At the EAM (force field) level, PdNi2 (P-3m1) shows a unit cell volume (Z = 1) of 37.44 Å³ and a volume per atom of 12.48 Å³.
According to r²SCAN+D4, Ra$_{2}$P (I4/mmm, no. 139) has a unit cell volume of 476.8 Å³, a number of formula units Z of 4 and a volume per atom of 39.73 Å³.
At the PET-MAD-S 1.6 (machine-learned potential) level, ZrPt$_{6}$Pd$_{2}$ (Imm2, no. 44) shows a unit cell volume of 283.0 Å³ and a number of formula units Z of 2.
At the MACE-MPA-0 (machine-learned potential) level, LuIn2 (P6/mmm) shows a unit cell volume (Z = 1) of 74.88 Å³ and a volume per atom of 24.96 Å³.
At the r²SCAN+rVV10 level, CaBa$_{3}$Te$_{2}$S$_{3}$ (P6$_{3}$/m, no. 176) shows a unit cell volume of 556.7 Å³, a number of atoms in the cell of 18 and a volume per atom of 30.93 Å³.
At the DFT (r2SCAN) level, CuPt$_{7}$ (Fm$\bar{3}$m, no. 225) shows a unit cell volume (Z = 4) of 475.9 Å³.
According to DFT (r2SCAN), ZrSiC$_{2}$ (P3m1, no. 156) has a unit cell volume (Z = 2) of 106.8 Å³ and a volume per atom of 13.35 Å³.
At the DFT-PBEsol level, NaCsPo (P4/nmm, no. 129) shows a unit cell volume (Z = 2) of 249.8 Å³.
According to DFT (LDA), Ga$_{3}$Pd$_{2}$Ca (P6/mmm, no. 191) has a unit cell volume of 101.6 Å³, a number of atoms in the cell of 6 and a volume per atom of 16.93 Å³.
According to hybrid DFT (HSE06), Pt$_{4}$RuFe$_{3}$ (I4/mmm, no. 139) (remark: not the ground state) has a unit cell volume (Z = 2) of 228.6 Å³.
According to hybrid DFT (HSE06), TiC$_{53}$ (F$\bar{4}$3m, no. 216) has a unit cell volume (216 atoms) of 1253 Å³ and a volume per atom of 5.800 Å³.
At the PET-OMat-S (machine-learned potential) level, Y2Sc2AlN5 (R3m) shows a unit cell volume (hexagonal axes) of 365.0 Å³ and a number of atoms in the cell of 30.
According to PET-MAD-S 1.6 (machine-learned potential), Zn3CdIn2P2N8 (P1) has a unit cell volume of 191.7 Å³ and a number of atoms in the cell of 16.
At the DFT (r2SCAN) level, PaCrBiO$_{6}$ (P$\bar{3}$1c, no. 163) shows a unit cell volume of 248.6 Å³ and a number of formula units Z of 2.
According to BLYP, wurtzite cadmium selenide has a unit cell volume of 125.5 Å³, a number of formula units Z of 2 and a volume per atom of 31.39 Å³.
According to HSE12, BaMgPb (P4/nmm) has a unit cell volume (6 atoms) of 204.6 Å³.